r2SCAN+rVV10 run on Sr3CoC3PN2 in Pm, monoclinic finished: volume of the conventional unit cell (Z = 2) = 378.4 Å³, volume per atom = 18.92 Å³
PBE run on SnZnTe2 in R-3m, rhombohedral finished: volume of the unit cell (hexagonal axes) = 343.5 Å³, number of formula units Z = 3, volume per atom = 28.62 Å³
r2SCAN+rVV10 run on Ag2Hg(CN)4 in P1 finished: conventional cell volume = 186.3 Å³, number of atoms in the cell = 11
LDA run on AlTiN2 in R-3m, rhombohedral finished: conventional cell volume (hexagonal axes) = 103.4 Å³, number of formula units Z = 3
MS0 run on NaBaNb2O6 in P4/mmm, tetragonal finished: cell volume (Z = 1) = 130.6 Å³
PBEsol run on Zr2AuAg in P4/mmm finished: unit-cell volume (4 atoms) = 76.08 Å³
mBEEF run on YAg in Pm-3m, cubic finished: conventional cell volume (2 atoms) = 48.04 Å³, volume per atom = 24.02 Å³
r²SCAN run on TbNi5Ge3 in Pnma finished: volume of the unit cell = 492.8 Å³, number of atoms in the cell = 36, volume per atom = 13.69 Å³
r2SCAN+rVV10 run on Ag2GeSeS2 in Imm2, orthorhombic finished: volume of the conventional unit cell = 277.4 Å³, number of atoms in the cell = 12, volume per atom = 23.12 Å³
r2SCAN+U run on MnAlGeO5 in Pnnm, orthorhombic finished: cell volume V = 389.4 Å³, number of atoms in the cell = 32
PBEsol run on MgZnO2 in C2/m finished: volume of the unit cell = 152.7 Å³, number of formula units Z = 4, volume per atom = 9.543 Å³
PBEsol run on Sr2MgAs2 in Cmc21, orthorhombic finished: unit cell volume (Z = 4) = 560.9 Å³
r²SCAN run on Sr2Cu2Al in Immm finished: conventional cell volume (10 atoms) = 250.5 Å³
r2SCAN+rVV10 run on Sc2HfSe4 in Cmmm finished: cell volume V = 310.1 Å³, number of atoms in the cell = 14
SevenNet-l3i5 (machine-learned potential) run on YLaAl2O6 in P21/c finished: unit cell volume (Z = 2) = 269.4 Å³
r²SCAN run on Zr2NiAs in P21/m, monoclinic finished: unit-cell volume (Z = 2) = 141.1 Å³, volume per atom = 17.64 Å³
TM run on hexagonal Ta2N in P-31m, trigonal finished: cell volume V (Z = 3) = 119.3 Å³, volume per atom = 13.26 Å³
PET-OMat-S (machine-learned potential) run on Cr7Ge in Pm-3, cubic finished: unit cell volume (Z = 1) = 94.71 Å³, volume per atom = 11.84 Å³
PET-OMat-S (machine-learned potential) run on PtCoNi6 in R-3m, rhombohedral finished: cell volume V (hexagonal axes, Z = 3) = 277.7 Å³
PBE+D3 run on delafossite CuAlO2 in R-3m, rhombohedral finished: cell volume (hexagonal axes) = 119.9 Å³, number of formula units Z = 3, volume per atom = 9.990 Å³
HSE06 run on Na5CuAs2 in R-3m, rhombohedral finished: cell volume V (hexagonal axes, Z = 3) = 547.1 Å³
r²SCAN run on Zn4GaAlAs2Se4 in C222, orthorhombic finished: cell volume V (48 atoms) = 1096 Å³
PBEsol run on PdAg2F5 in C2/m, monoclinic finished: conventional cell volume (Z = 2) = 225.7 Å³
r²SCAN run on Cs2Rb2BeAsP in R3m, rhombohedral finished: conventional cell volume (hexagonal axes) = 838.6 Å³, number of atoms in the cell = 21
r²SCAN run on Zr5Te3S in Cm, monoclinic finished: cell volume = 433.7 Å³, number of formula units Z = 2
r²SCAN run on Si3C in P31m, trigonal finished: cell volume (Z = 3) = 176.9 Å³, volume per atom = 14.74 Å³
PBEsol run on Ag2Ga2SeTe3 in C2, monoclinic finished: conventional cell volume (16 atoms) = 453.9 Å³, volume per atom = 28.37 Å³
r²SCAN run on Sr2Co3Ge in R-3m, rhombohedral (remark: doubtful: it relaxed to a cell whose proportions differ from the given one's by over 8%) finished: cell volume (hexagonal axes) = 341.7 Å³, number of formula units Z = 3
HSE06 run on PbHo2O2 in Cmcm, orthorhombic finished: unit cell volume = 408.0 Å³, number of formula units Z = 4
MACE-MPA-0 (machine-learned potential) run on AgAs2 in I4/mcm, tetragonal finished: cell volume V (Z = 4) = 237.2 Å³, volume per atom = 19.77 Å³
EAM (force field) run on Ti4FeNi in P4/mmm finished: conventional cell volume (Z = 1) = 91.41 Å³
r²SCAN run on Ba2InI3F2 in I4/mmm, tetragonal finished: conventional cell volume (16 atoms) = 553.3 Å³, volume per atom = 34.58 Å³